* Sc2Mn2Sn2C in C2/m: DFT-r2SCAN DOS at the Fermi level 0.37 per eV per atom
* Pd6Ge2S in P-62m, Mn substituting for Pd (4-fold site), 8.33% Mn: PBEsol+DMFT max. long-lived d moment (PM state) 2.069 μB, largest instantaneous d-shell moment m_inst 2.740 μB
* B31 NiSi: DFT-r2SCAN imaginary part of the interband dielectric function at 0.5 eV 16, imaginary part of the interband dielectric function at 0.75 eV 15, imaginary part of the interband dielectric function at 1 eV 11, imaginary part of the interband dielectric function at 1.25 eV 12, imaginary part of the interband dielectric function at 1.5 eV 15, imaginary part of the interband dielectric function at 2 eV 20
* TlCrSn2Cl8 in P-1: r²SCAN+U+rVV10 abs(m_spin) on Cr (SOC) 2.72 μB, net spin magnetic moment including spin–orbit interaction 3.00 μB per formula unit
* Al8TiZr3 in #160: DFT-r2SCAN elastic shear modulus 104 GPa, modulus of elasticity 242 GPa, Poisson's ratio 0.17, ρ 4.33 g/cc, modulus of hydrostatic compression 121 GPa, universal anisotropy index A^U 0.01
* SnMnCu2Te2S2 in #5: DFT-r2SCAN Cu 3d orbital occupancy per atom 9.8, occupied Cu 3d band center relative to the valence band maximum -2.03 eV, Mn 3d orbital occupancy per atom 5.3, occupied Mn 3d band center relative to the valence band maximum -3.41 eV, Sn 5s orbital occupancy per atom 1.4, occupied Sn 5s band center relative to the valence band maximum -8.40 eV
* I41md NbP(103)/P4/mmm FePd(100) interface: r²SCAN+rVV10 ideal work of separation 3.09 J m-2, minimum atom–atom distance between film and substrate 2.22 Å, contact potential across the interface 1.02 eV
* Mg3Ir5Si2 in P4/mbm: DFT-r2SCAN ρ 12.11 g/cc, E_compound − E_competing phases 79 meV per atom, cohesive energy 5.55 eV atom⁻¹, total density of states (TDOS) at EF 0.29 per eV per atom
* Ni20Ti3B6 (111) surface in #225, non-spin-polarized: DFT-r2SCAN E_surf 2.44 J m-2
* GaPSe2S2 in #16: r²SCAN+rVV10 shifted to the HSE06 gap refractive index in the long-wavelength limit 2.28, high-frequency dielectric constant ε∞ 5.18, refractive index at 589 nm 2.39, static electronic birefringence 0.154, birefringence at 589 nm 0.164, Abbe number (νd) 13
* InAu2Sr in #166: DFT-r2SCAN Au–In nearest-neighbor distance 2.83 Å, Sr–Au nearest-neighbor distance 3.26 Å
* CuFe4Ta5 in #123, same cell size and shape as Hf5Fe4Cu: DFT-PBEsol average nearest-neighbor distance 2.690 Å, average first-shell bond length around the Ta site 2.805 Å
* GaSCl in #31: r²SCAN with spin–orbit coupling valence-band spin splitting 0.00 meV, k-linear spin-splitting coefficient of the valence band 0.13 eV Å, spin splitting of the conduction band 0.00 meV
* Sr2LaNpP4 in P2/m: r²SCAN+rVV10 Sr 4d PDOS at EF (states/eV/Sr atom) 0.075, La 5d PDOS at EF (states/eV/La atom) 0.18, La 4f PDOS at EF (states/eV/La atom) 0.022, Np 6d PDOS at EF (states/eV/Np atom) 0.065, Np 5f PDOS at EF (states/eV/Np atom) 0.73, P 3p PDOS at EF (states/eV/P atom) 0.14
* ZrPdIn5 in P4/mmm: DFT-r2SCAN elastic shear modulus 25.7 GPa, modulus of elasticity 70.0 GPa, Poisson's ratio 0.36, ρ 8.25 g/cc, modulus of hydrostatic compression 83.1 GPa, universal anisotropy index A^U 0.16
* Cu2SbBr6 in #12: r²SCAN+rVV10 ΔEf -0.47 eV atom⁻¹
* Ir3Sm2Ge5 in #72: DFT-r2SCAN ⟨ε2^inter⟩ (800–2500 nm) 27
* F-43m ZnSe(110) on top of F-43m GaP(110): r²SCAN+rVV10 hole barrier from ZnSe into GaP -0.37 eV
* Ru2Ta (013) surface in #62: DFT-r2SCAN work function Φ 4.68 eV
* ZnRh2LaSi (101) surface in #129, half a plane of La termination above RhZn: DFT-r2SCAN E_surf 1.50 J m-2
* CaSrAsBr in #160: r²SCAN+rVV10 zz component of the Br electric-field-gradient tensor in its principal axis system -3.28 ×10²¹ V/m², (Vxx − Vyy)/Vzz at the Br site 0.00, magnitude of CQ(Br) 24.5 MHz, Br NQR frequency ν_NQR (highest line) 12.3 MHz
* ZrN on top of c-BN(001): DFT-r2SCAN interface energy per unit area 3.25 J m-2
* RhIrW6 in #200: r²SCAN+SOC ΔEf 0.05 eV atom⁻¹
* Pt4Fe in #5: DFT-r2SCAN zz component of the Fe electric-field-gradient tensor in its principal axis system 1.62 ×10²¹ V/m², (Vxx − Vyy)/Vzz at the Fe site 0.82
* Ga4V2Ca in #139: DFT-r2SCAN bulk modulus B 91 GPa
* CaAs2O6 in P63/mcm: DFT-r2SCAN mean Bader effective charge QB of Ca 1.69 e, mean Bader effective charge QB of As 2.89 e, mean Bader effective charge QB of O -1.24 e
* TiP2 in #62, compare: mixture: DFT (LDA) LDA equilibrium volume 13.45 Å^3/atom, LDA formation energy -0.987 eV atom⁻¹
* BaB5O7F3 in Cmc21: DFT-r2SCAN maximum Pockels coefficient r_max 1.47 pm/V, (n³r)_max 5.57 pm/V, maximum electro-optic figure of merit n³r/ε (ε along the field) 1.08 pm/V
* MnTaZr2 in #99: DFT-r2SCAN Zr 4d orbital occupancy per atom 3.2, band center ε_4d − EF of occupied Zr states -1.55 eV, Ta 5d orbital occupancy per atom 4.0, band center ε_5d − EF of occupied Ta states -2.18 eV, Mn 3d orbital occupancy per atom 6.0, band center ε_3d − EF of occupied Mn states -1.60 eV
* Y2FeRuO7 in Imma: r²SCAN+U on-site magnetic moment m_Fe 3.95 μB, on-site magnetic moment m_Ru -1.53 μB
* Sc2NaI6 in #163: r²SCAN+rVV10 abs(m_spin) on Sc (SOC) 0.31 μB
* Al3Ga3P4N2 in #156: DFT-HSE06 c33 247.4 GPa, c44 52.04 GPa, Poisson's ratio νH in the Hill approximation 0.269, empirical Vickers hardness estimate 8.919 GPa, vL (polycrystal) 7.194 km s⁻¹, shear sound speed (polycrystalline) 4.042 km s⁻¹